FeNiAl2 (space group P4/mmm); r2SCAN; density: 5.95 g/cc; cohesive energy of the solid: 4.56 eV/atom; electronic DOS g(E$_F$): 0.51 per eV per atom
NaCl-type tin monotelluride; r2SCAN; density: 6.33 g/cc; formation energy with respect to competing phases: -31 meV/atom; cohesive energy of the solid: 3.03 eV/atom [experiment: density 6.44 g/cm³, cohesive energy 568 kJ/mol (heats of formation)]
γ-Ti3O5 (space group C2/c); PBE; density: 4.30 g/cc; formation energy with respect to competing phases: 16 meV/atom; cohesive energy of the solid: 6.87 eV/atom; electronic DOS g(E$_F$): 0.62 per eV per atom [experiment: density 4.35 g/cm³ (γ, monoclinic, X-ray density); Ti3O5 (monoclinic, C2/m): cohesive energy 6.5978 eV per atom (0 K)]
lead zinc tungstate (space group Pmn2$_1$); r2SCAN; density: 9.05 g/cc; formation energy with respect to competing phases: 30 meV/atom; cohesive energy of the solid: 5.01 eV/atom
Na3Co2S2Cl3 (space group I4/mmm); r2SCAN+rVV10; density: 3.07 g/cc; cohesive energy of the solid: 3.72 eV/atom; electronic DOS g(E$_F$): 0.192 per eV per atom
Ta$_4$CN$_3$ (space group R3m); r2SCAN; density: 14.83 g/cc; formation energy with respect to competing phases: 106 meV/atom; cohesive energy of the solid: 7.81 eV/atom; electronic DOS g(E$_F$): 0.29 per eV per atom
TaMoS$_4$ (space group Pm); r2SCAN+rVV10; density: 6.01 g/cc; formation energy with respect to competing phases: 10 meV/atom; cohesive energy of the solid: 5.53 eV/atom; electronic DOS g(E$_F$): 0.35 per eV per atom
B2O3 (space group R3m); r2SCAN; density: 1.62 g/cc; formation energy with respect to competing phases: 51 meV/atom; cohesive energy of the solid: 6.67 eV/atom [experiment: B2O3 (amorphous, vitreous): density 1.844 g/cm³ (298 K); B2O3 (phase not stated): cohesive energy 6.18 eV per atom]
Rb$_2$Hg$_2$Te$_3$ (space group I4/mmm), no spin; HSEsol; density: 6.41 g/cc
α-TiNI (space group Pmmn); optB86b-vdW; density: 5.02 g/cc; formation energy with respect to competing phases: 26 meV/atom; electronic DOS g(E$_F$): 0.02 per eV per atom
MnCo2H3 (space group Pmmm); r2SCAN; density: 7.29 g/cc; cohesive energy of the solid: 3.29 eV/atom; electronic DOS g(E$_F$): 0.273 per eV per atom
YCoGa (space group Pnma); r2SCAN; density: 6.62 g/cc; formation energy with respect to competing phases: 52 meV/atom; cohesive energy of the solid: 4.35 eV/atom; electronic DOS g(E$_F$): 0.59 per eV per atom
Co(OH)$_3$ (space group P2$_1$2$_1$2$_1$); r2SCAN+U+rVV10; density: 4.10 g/cc; formation energy with respect to competing phases: 10 meV/atom [experiment: Co(OH)3 (phase not stated): density 4.46 g/cm³]
tetragonal lithium manganese dioxide; r2SCAN+U; density: 4.22 g/cc [experiment: LiMnO2 (orthorhombic, Pmmn): density 4.2 g/cm³]
TcPt3 (space group Pm-3m); r2SCAN; density: 18.49 g/cc; cohesive energy of the solid: 5.87 eV/atom; electronic DOS g(E$_F$): 0.87 per eV per atom
PbCrO$_3$ (space group Fd$\bar{3}$m); r2SCAN; density: 8.21 g/cc; formation energy with respect to competing phases: 170 meV/atom; cohesive energy of the solid: 4.66 eV/atom; electronic DOS g(E$_F$): 0.52 per eV per atom
CsLuCdTe$_3$ (space group Cmcm); r2SCAN+rVV10; density: 6.16 g/cc; formation energy with respect to competing phases: -13 meV/atom; cohesive energy of the solid: 3.61 eV/atom [experiment: density 6.106 g/cm³ (orthorhombic, X-ray density)]
Ta$_4$NiBe (space group P4/mcc); r2SCAN; density: 14.51 g/cc; formation energy with respect to competing phases: 12 meV/atom; cohesive energy of the solid: 6.92 eV/atom; electronic DOS g(E$_F$): 0.75 per eV per atom
Sc$_2$TiFeRh$_4$B$_2$ (space group P4/mbm); r2SCAN; density: 8.08 g/cc; formation energy with respect to competing phases: 42 meV/atom; cohesive energy of the solid: 6.00 eV/atom; electronic DOS g(E$_F$): 0.22 per eV per atom
gallium(I) fluoride (space group P4/nmm); r2SCAN+rVV10; density: 4.86 g/cc; formation energy with respect to competing phases: 314 meV/atom; cohesive energy of the solid: 3.61 eV/atom; electronic DOS g(E$_F$): 0.05 per eV per atom
NaIn$_2$Sn (space group P4/mmm); r2SCAN; density: 6.06 g/cc; cohesive energy of the solid: 2.41 eV/atom; electronic DOS g(E$_F$): 0.35 per eV per atom
Nb4RhP (space group P4/mcc); r2SCAN; density: 8.53 g/cc; cohesive energy of the solid: 6.27 eV/atom; electronic DOS g(E$_F$): 1.117 per eV per atom
NiCuAl$_2$ (space group Fm$\bar{3}$m); r2SCAN; density: 5.97 g/cc; formation energy with respect to competing phases: 22 meV/atom; cohesive energy of the solid: 4.40 eV/atom; electronic DOS g(E$_F$): 0.22 per eV per atom
LaCuSi (space group P6$_3$/mmc); PBEsol; density: 6.16 g/cc; electronic DOS g(E$_F$): 0.38 per eV per atom
Eu$_2$AlSiO$_6$ (space group C2); r2SCAN; density: 5.53 g/cc; formation energy with respect to competing phases: 38 meV/atom; cohesive energy of the solid: 6.22 eV/atom; electronic DOS g(E$_F$): 0.80 per eV per atom
BaIn2Br4 (space group C2); r2SCAN+rVV10; density: 4.90 g/cc; cohesive energy of the solid: 3.39 eV/atom
NaCl-type barium monotelluride; r2SCAN; density: 4.99 g/cc; cohesive energy of the solid: 4.27 eV/atom [experiment: density 5.13 g/cm³ (298 K), cohesive energy 707 kJ/mol, or 3.66 eV per atom (heats of formation)]
CaIr3Si2 (space group P6/mmm); r2SCAN; density: 11.44 g/cc; cohesive energy of the solid: 6.31 eV/atom; electronic DOS g(E$_F$): 0.32 per eV per atom
HfAu$_4$ (space group I4/m); r2SCAN; density: 18.01 g/cc; formation energy with respect to competing phases: 11 meV/atom; cohesive energy of the solid: 4.43 eV/atom; electronic DOS g(E$_F$): 0.23 per eV per atom
Cs$_2$CrF$_5$ (space group P4/mmm); r2SCAN+U; density: 3.97 g/cc; formation energy with respect to competing phases: -14 meV/atom
NaGe2N3 (space group Imm2); r2SCAN; density: 4.76 g/cc; formation energy with respect to competing phases: 75 meV/atom; cohesive energy of the solid: 4.13 eV/atom
Pd$_3$Pb$_2$S$_2$ (space group Pmna); PBE; density: 8.81 g/cc; formation energy with respect to competing phases: 31 meV/atom; cohesive energy of the solid: 3.71 eV/atom; electronic DOS g(E$_F$): 0.30 per eV per atom [experiment: Pd3Pb2S2 (laflammeite, monoclinic): density 9.41 g/cm³ (natural mineral, calculated from X-ray cell)]